Formula, Space group, System, Method, Remark, Result, lab value
(GdₓLa₁₋ₓ)₂Sn₂O₇ (x = 0.625), "Fd-3m, cubic", randomly substituted solid solution, r2SCAN meta-GGA, -, volumetric mass density 7.31 g/cm3; V/V_Vegard − 1 0.0 %, -
PdCo₂Hf, "P4/mmm, tetragonal", -, r2SCAN meta-GGA, -, volumetric mass density 12 g/cm3, -
In₉B, "C2/m, monoclinic", -, r2SCAN meta-GGA, -, volumetric mass density 7.13 g/cm3; E_coh per atom 2.74 eV/atom; DOS at E_F 0.40 per eV per atom, -
In₄SnP₄F₂₄Cl₂, "C2, monoclinic", -, r2SCAN+rVV10, -, volumetric mass density 3.45 g/cm3; formation energy ΔE_cp relative to the most competing phases 71 meV/atom; E_coh per atom 4.00 eV/atom, -
MgCd2Zn2Se5, R3m, -, r2SCAN meta-GGA, -, volumetric mass density 4.985 g/cm3; average distance from each atom to its closest neighbor 2.525 Å; a 4.165 Å; lattice parameter c 51.55 Å; average distance from the Se site to its 4 nearest neighbors 2.562 Å, -
"a-In₂O₃–SnO₂ (41.8 mol% In₂O₃, 58.2 mol% SnO₂)", -, -, r2SCAN+rVV10, a learned potential made the glass, gravimetric density 6.749 g/cm3; E 116.704 GPa; average number of nearest neighbors per cation 5.803; avg. bond length 2.129 Å; formation energy per atom (E_form) -1.771 eV/atom, -
PdCrTiO6, P42nm, -, r2SCAN+U, -, volumetric mass density 5.48 g/cm3; formation energy ΔE_cp relative to the most competing phases 36 meV/atom, -
In₃Y₅, "P6₃/mcm, hexagonal", -, r2SCAN meta-GGA, -, volumetric mass density 5.56 g/cm3; formation energy ΔE_cp relative to the most competing phases 21 meV/atom; E_coh per atom 4.01 eV/atom; DOS at E_F 1.19 per eV per atom, -
CaIn₂O₄ (calcium indium oxide), "Cmcm, orthorhombic", -, r2SCAN meta-GGA, -, volumetric mass density 6.261 g/cm3; average distance from each atom to its closest neighbor 2.168 Å; a 3.202 Å; unit-cell parameter b 10.57 Å; lattice parameter c 10.46 Å; average distance from the In site to its 6 nearest neighbors 2.203 Å, -
TeO2, Pmc21, -, r2SCAN+rVV10, -, volumetric mass density 5.87 g/cm3, "TeO2 (α (paratellurite), P41212): density 6 g/cm³ (single crystal)"
ordered Sr₀.₅Ca₀.₅TiGeO₅, "P2₁, monoclinic", -, r2SCAN meta-GGA, -, volumetric mass density 4.41 g/cm3; formation energy ΔE_cp relative to the most competing phases 0 meV/atom; E_coh per atom 5.95 eV/atom, -
Al₃Pd₄Sc, "R-3m, rhombohedral", -, r2SCAN meta-GGA, -, volumetric mass density 7.58 g/cm3; formation energy ΔE_cp relative to the most competing phases 29 meV/atom; E_coh per atom 4.82 eV/atom; DOS at E_F 0.39 per eV per atom, -
Sn₂NbS₃Te₂Se, "Cm, monoclinic", -, r2SCAN+D3(BJ), -, volumetric mass density 5.172 g/cm3; average distance from each atom to its closest neighbor 2.600 Å; a 13.64 Å; unit-cell parameter b 3.577 Å; lattice parameter c 10.78 Å; β (conventional cell) 111.7 deg, -
alpha-elemental chromium, -, no spin, r2SCAN meta-GGA, -, volumetric mass density 7.63 g/cm3; E_coh per atom 3.21 eV/atom; DOS at E_F 0.583 per eV per atom, "Cr (bcc, Im-3m): density 7.16 g/cm³, cohesive energy 95 kcal/mol (heat of sublimation)"
In₃CaGe₄, "Pc, monoclinic", -, r2SCAN meta-GGA, -, volumetric mass density 5.66 g/cm3; formation energy ΔE_cp relative to the most competing phases 44 meV/atom; E_coh per atom 3.29 eV/atom; DOS at E_F 0.20 per eV per atom, -
Fe₆₃Ta₅Y₅B₂₇ metallic glass (at.%), -, -, r2SCAN meta-GGA, a learned potential made the glass, gravimetric density 7.648 g/cm3; average CN 11.7; avg. bond length 2.494 Å; formation energy per atom (E_form) -0.0233 eV/atom, -
TiSrBaF₆, "Imm2, orthorhombic", -, r2SCAN+U, -, volumetric mass density 4.57 g/cm3; formation energy ΔE_cp relative to the most competing phases 76 meV/atom, -
TiMn2, P63/mmc, -, r2SCAN meta-GGA, -, volumetric mass density 6.15 g/cm3; E_coh per atom 3.85 eV/atom; DOS at E_F 0.56 per eV per atom, -
Fe₄LiN₄, "I4/m, tetragonal", -, r2SCAN meta-GGA, -, volumetric mass density 4.70 g/cm3; formation energy ΔE_cp relative to the most competing phases 43 meV/atom; E_coh per atom 4.57 eV/atom; DOS at E_F 0.14 per eV per atom, -
Nb₇Sr₁₆AsO₂₄N₈, "Amm2, orthorhombic", -, r2SCAN meta-GGA, -, volumetric mass density 5.33 g/cm3; formation energy ΔE_cp relative to the most competing phases 32 meV/atom; E_coh per atom 5.86 eV/atom, -
LaAg2Sb2, P4/nmm, -, r2SCAN+rVV10, -, volumetric mass density 7.88 g/cm3; formation energy ΔE_cp relative to the most competing phases 200 meV/atom; E_coh per atom 3.72 eV/atom; DOS at E_F 0.26 per eV per atom, -
Ga₃La₁₀Sb₃, "P-62m, hexagonal", -, r2SCAN meta-GGA, -, volumetric mass density 6.21 g/cm3, -
a-Ge₉Sb₄₀Te₅₁ (at.%), -, -, r2SCAN+rVV10, a learned potential made the glass, gravimetric density 5.839 g/cm3; E 23.352 GPa; average CN 2.753; avg. bond length 2.865 Å; formation energy per atom (E_form) 0.029 eV/atom, -
In₂Zn₅Te₈, "I-4m2, tetragonal", -, r2SCAN+rVV10, -, volumetric mass density 5.70 g/cm3; formation energy ΔE_cp relative to the most competing phases 10 meV/atom; E_coh per atom 2.72 eV/atom, -
Al3NbO6, P1, -, r2SCAN meta-GGA, -, volumetric mass density 4.55 g/cm3; formation energy ΔE_cp relative to the most competing phases 55 meV/atom; E_coh per atom 6.50 eV/atom, -
W₂Ti₂Ba₅O₁₅, "P-3m1, trigonal", -, r2SCAN meta-GGA, -, volumetric mass density 7.09 g/cm3; formation energy ΔE_cp relative to the most competing phases 2 meV/atom; E_coh per atom 6.37 eV/atom, -
ZnSi₃P₂, "I-4m2, tetragonal", -, r2SCAN meta-GGA, -, volumetric mass density 3.02 g/cm3; formation energy ΔE_cp relative to the most competing phases 57 meV/atom; E_coh per atom 3.92 eV/atom, -
BaZnSiO4, P63, -, r2SCAN+rVV10, -, volumetric mass density 4.76 g/cm3; formation energy ΔE_cp relative to the most competing phases 14 meV/atom; E_coh per atom 5.71 eV/atom, -
Bi₂PtLa₆, "P-62m, hexagonal", -, r2SCAN+rVV10, -, volumetric mass density 8.27 g/cm3, -
VPdCu, P4/nmm, -, r2SCAN meta-GGA, -, volumetric mass density 9.20 g/cm3, -
YZnPO, R-3m, -, r2SCAN+rVV10, -, volumetric mass density 5.13 g/cm3; formation energy ΔE_cp relative to the most competing phases -47 meV/atom; E_coh per atom 5.21 eV/atom, -
Sc₂CI, "P6₃/mmc, hexagonal", -, r2SCAN+rVV10, -, volumetric mass density 5.10 g/cm3; formation energy ΔE_cp relative to the most competing phases 5 meV/atom; E_coh per atom 5.33 eV/atom; DOS at E_F 0.63 per eV per atom, -